First-principles data

Q: What does LDA give for Pb₄S₃Se₂Zn (space group I4mm, No. 107)?
A: The volume of the conventional unit cell is 480.2 Å³ and the number of atoms in the cell is 20.

Task: estimate the PBEsol result for AsGa₆P₅ (space group P3m1, No. 156).
Answer: volume of the conventional unit cell 246.0 Å³, number of atoms in the cell 12 and volume per atom 20.50 Å³

Q: What does r2SCAN give for CuO₅V₂ (space group P1̄, No. 2)?
A: The volume of the conventional unit cell (Z = 2) is 184.6 Å³.

Q: What does PBEsol give for Y2Pt2Bi (space group P4/mbm)?
A: The volume of the conventional unit cell is 221.2 Å³ and the number of atoms in the cell is 10.

Q: What does r2SCAN give for AlCu₆La₂ (space group P3̄m1, No. 164)?
A: The volume of the conventional unit cell is 156.6 Å³ and the number of formula units Z is 1.

Task: estimate the r2SCAN result for InNbO₃ (space group Pm3̄m, No. 221).
Answer: volume of the conventional unit cell 65.95 Å³, number of formula units Z 1 and volume per atom 13.19 Å³

Q: What does r2SCAN give for Sr2ZnMoO6 (space group I4/m)?
A: The volume of the conventional unit cell is 248.0 Å³, the number of formula units Z is 2 and the volume per atom is 12.40 Å³.

Task: estimate the r2SCAN result for layered perovskite Li₂O₇SrTa₂ (space group I4/mmm, No. 139).
Answer: volume of the conventional unit cell 283.2 Å³, number of atoms in the cell 24 and volume per atom 11.80 Å³

Q: What does r2SCAN+rVV10 give for C₁₄H₁₂CuN₈S₂ (space group C2/c, No. 15)?
A: The volume of the conventional unit cell is 1572 Å³ and the number of atoms in the cell is 148.

Task: estimate the PBEsol result for BaAuCu (space group P-6m2).
Answer: volume of the conventional unit cell (3 atoms) 75.97 Å³ and volume per atom 25.32 Å³

Task: estimate the PBEsol result for rock-salt CdS (space group Fm-3m).
Answer: volume of the conventional unit cell (Z = 4) 156.7 Å³

Task: estimate the PBEsol result for O₃Sc (space group Cmcm, No. 63).
Answer: volume of the conventional unit cell 155.0 Å³ and number of atoms in the cell 16

Task: estimate the PBEsol result for Cu₂NbTi (space group P4mm, No. 99).
Answer: volume of the conventional unit cell (Z = 1) 57.27 Å³

Task: estimate the PET-OMat-S (machine-learned potential) result for Al₅Co₂ (space group C2/m, No. 12).
Answer: volume of the conventional unit cell 193.1 Å³, number of atoms in the cell 14 and volume per atom 13.79 Å³

Q: What does r2SCAN give for CsNbO₆W (space group Cc, No. 9)?
A: The volume of the conventional unit cell is 567.4 Å³ and the number of atoms in the cell is 36.

Task: estimate the PBEsol result for B20 CoGe (space group P213).
Answer: volume of the conventional unit cell (8 atoms) 95.95 Å³

Task: estimate the r2SCAN result for Li2RhIn (space group F-43m).
Answer: volume of the conventional unit cell (Z = 4) 245.8 Å³

Q: What does r2SCANh give for FeO (space group C2/c, No. 15)?
A: The volume of the conventional unit cell is 80.24 Å³, the number of atoms in the cell is 8 and the volume per atom is 10.03 Å³.

Q: What does r2SCAN give for SiO2 (space group I-42d)?
A: The volume of the conventional unit cell (36 atoms) is 400.0 Å³.

Q: What does SevenNet-l3i5 (machine-learned potential) give for AlIr₃V₂ (space group P4/mmm, No. 123)?
A: The volume of the conventional unit cell is 83.88 Å³ and the number of atoms in the cell is 6.

Task: estimate the r2SCAN result for FeNi₃ (space group R3̄m, No. 166).
Answer: volume of the conventional unit cell (hexagonal axes, Z = 3) 130.1 Å³

Q: What does PBEsol give for BaNaP (space group P4/nmm, No. 129)?
A: The volume of the conventional unit cell (6 atoms) is 165.6 Å³ and the volume per atom is 27.59 Å³.

Q: What does r2SCAN+D3(BJ) give for ZrSc2Pt3In3 (space group Amm2)?
A: The volume of the conventional unit cell is 343.4 Å³ and the number of formula units Z is 2.

Task: estimate the MACE-MPA-0 (machine-learned potential) result for CsLiSn4Cl10 (space group I422).
Answer: volume of the conventional unit cell 974.5 Å³ and number of formula units Z 2